{"formula": "rhombohedral RuNiSi4", "sg": "R-3m, No. 166", "xc": "WC", "unit-cell volume (hexagonal axes, 18 atoms) [Å³]": 254.4}
{"formula": "orthorhombic Ca28Ga11", "sg": "Imm2, No. 44", "xc": "r²SCAN", "unit-cell volume (Z = 2) [Å³]": 2391, "volume per atom [Å³]": 30.65}
{"formula": "BaY2S4", "sg": "Pnma", "xc": "r2SCAN+rVV10", "unit-cell volume (Z = 4) [Å³]": 713.7, "volume per atom [Å³]": 25.49}
{"formula": "orthorhombic chromium tetraboride (CrB4)", "sg": "Immm, No. 71", "xc": "r²SCAN", "unit-cell volume (Z = 2) [Å³]": 73.60, "volume per atom [Å³]": 7.360}